Calculated properties

formula; space group; case; theory; remark; result
rhombohedral LiCa3RuO6; R-3c; -; DFT-r2SCAN; -; "field gradient Vzz (O) 5.30 ×10²¹ V/m²; field gradient's asymmetry (O) 0.06; quadrupole coupling size (O) 3.28 MHz; highest NQR line (O) 0.983 MHz"
tetragonal Ba2AgAu3Bi4; P-4m2; -; r2SCAN+rVV10; -; "interband ε2 (0.5 eV) 16; interband ε2 (0.75 eV) 20; interband ε2 (1 eV) 18; interband ε2 (1.25 eV) 19; interband ε2 (1.5 eV) 18; interband ε2 (2 eV) 18"
monoclinic SrP7(10-1); P2_1/c; terminated by Sr over P, from the bulk band edges; DFT-HSE06; -; surface electron affinity 2.69 eV
monoclinic C10H12BrNO2; P2_1; -; r2SCAN+rVV10 shifted to the HSE06 gap; -; "onset of direct absorption at 1 per μm 4.68 eV; calculated onset above band gap 0.00 eV; onset of direct absorption at 10 per μm 4.69 eV; direct absorption at 589 nm 0.00 per μm; efficiency of an ideal solar cell 0.5 μm thick by direct absorption 0.0 %"
tetragonal MnCuAs; P4/nmm; (100) surface, ending in half a plane of MnCuAs over MnCuAs; DFT-r2SCAN; -; "outer atoms move out from slab middle (Mn) -0.48 Å; outer atoms move out from slab middle (Cu) -0.45 Å; outer atoms move out from slab middle (As) -0.05 Å"
MgNi3B2; P6422; dilute Si solute; DFT-r2SCAN; "it replaces B; with a chemical potential of -0.82 eV for the replaced atom"; heat of solution from its element -0.23 eV
monoclinic CaAu2F12; C2; -; r2SCAN+rVV10; -; "nearest neighbours (Au–F) 1.88 Å; nearest neighbours (Ca–F) 2.26 Å"
PbMn2SnO6; R3; -; r2SCAN+U; -; "effective density of valence states at 300 K 1.9e+20 per cm³; distance to the next valence band of its spin 0.11 eV; distance to the valence top of the other spin 0.27 eV"
Ni3ZnC; Pm-3m; -; r2SCAN+rVV10; -; "shear modulus 63 GPa; Young's modulus 171 GPa"
Sr2CoMnO6; I4/mmm; -; DFT-HSE06; -; "sizes of the largest moments within atomic spheres (Co) 2.79 μB; sizes of the largest moments within atomic spheres (Mn) 2.77 μB; sizes of the largest moments within atomic spheres (O) 0.20 μB"
rhombohedral Mg2PSe; R3m; -; DFT-r2SCAN; -; "rms displacement along one axis at 0 K (Mg) 0.061 Å; rms displacement along one axis at 0 K (P) 0.053 Å; rms displacement along one axis at 0 K (Se) 0.044 Å"
monoclinic Na3Nd2AcTe6; C2/m; -; DFT-HSE06; 4f levels left out; calculated band gap 1.93 eV
tetragonal Dy2BiO2; I4/mmm; -; DFT-r2SCAN; -; formation energy -2.98 eV/atom
Pmmn CrSBr(001) on P-3m1 SnS2(0001); -; -; r2SCAN+rVV10 with HSE06 band edges; -; "valence offset (film less substrate) 0.36 eV; conduction offset (film less substrate) -0.19 eV"
alpha-Fe6Ga5; -; -; DFT-r2SCAN; -; volume 13.1 Å³/atom
Li4InOsO6; C2; -; DFT-r2SCAN; -; "nearest neighbours (Os–O) 1.97 Å; nearest neighbours (Li–O) 2.03 Å; nearest neighbours (In–O) 2.16 Å"
monoclinic TlGa5Te8; P2; -; r2SCAN+rVV10; -; volume 32.8 Å³/atom
monoclinic Sc3Se2S2; C2/m; -; DFT-r2SCAN; without LO-TO splitting; highest zone-center phonon frequency 316 cm-1
orthorhombic Ti4NbRu3; Pmmm; -; DFT-r2SCAN; -; "colour CIELAB (L*) 82; colour CIELAB (a*) -1; colour CIELAB (b*) 3; colour CIELAB (C*) 3"
hexagonal Nd4MnOSe6; P6_3mc; calculated at 300 K; DFT-r2SCAN; -; "lattice thermal conductivity (a) 0.47 W/(m K); lattice thermal conductivity (b) 0.47 W/(m K); lattice thermal conductivity (c) 0.65 W/(m K)"
monoclinic LiBa2NpO6; C2/m; -; DFT-r2SCAN; -; "quadrupole coupling size (Ba) 5.50 MHz; highest NQR line (Ba) 2.99 MHz; field gradient Vzz (Np) -1.53 ×10²¹ V/m²; field gradient's asymmetry (Np) 0.81"
Ta2C(01-11) on WC(10-10); -; -; r2SCAN+rVV10; -; "work of separation 4.57 J/m²; shortest distance across 2.07 Å; contact potential -0.957 eV"
trigonal MoSi5C6; P3m1; -; DFT-r2SCAN; -; formation energy -0.15 eV/atom
hexagonal V36Rh17C18Sb; P-6m2; -; DFT-r2SCAN; -; net magnetic moment 0.00 μB/atom
cubic RbPaS3; Pm-3m; point defect Vac_Rb; DFT-HSE06; further charges may be stable; "transition level above valence band (+1/-1) 0.11 eV; transition level below conduction band (+1/-1) 2.02 eV"
tetragonal Ag2MgSnS4; I-4; point defect Mg_Sn; DFT-HSE06; -; "transition level above valence band (+1/0) 0.31 eV; transition level below conduction band (+1/0) 1.62 eV; transition level above valence band (0/-1) 0.47 eV; transition level below conduction band (0/-1) 1.46 eV; transition level above valence band (-1/-2) 0.88 eV; transition level below conduction band (-1/-2) 1.05 eV"
orthorhombic CaNi5Ga2; Immm; -; DFT-r2SCAN; -; resistivity times mean free path along worst axis 25.5 ×10⁻¹⁶ Ω m²
bulk Janus 3R-MoSeS; -; -; r2SCAN and r2SCAN+rVV10; -; highest polar longitudinal frequency 443 cm-1
monoclinic HfZrSn2S8; Cm; -; PET-OMat-S+D3(BJ) (machine-learned potential); -; "shear modulus (Hill average) 23.23 GPa; Young's modulus (Hill average) 58.09 GPa; highest zone-centre vibration of the computed cell 355.9 cm⁻¹; energy of mixing from ZrSnS4 and HfSnS4 in the P3m1 structure 0.424 meV/atom; Poisson's ratio (Hill average) 0.251"
trigonal CaMnSe2; P3m1; -; r2SCAN+rVV10; -; "largest atomic moment 4.21 μB; magnetisation 0.00 T; lead of parallel spins over the best other order -55 meV per magnetic atom"
hexagonal BaMg3Se4; P6_3/mmc; -; DFT-HSE06; -; formation energy -1.53 eV/atom
La2Co5Ga4; Fmmm; -; DFT-r2SCAN; -; "field gradient Vzz (La) -10.4 ×10²¹ V/m²; field gradient's asymmetry (La) 0.61; quadrupole coupling size (La) 52.0 MHz; highest NQR line (La) 10.7 MHz; field gradient Vzz (Ga) -7.95 ×10²¹ V/m²; field gradient's asymmetry (Ga) 0.67"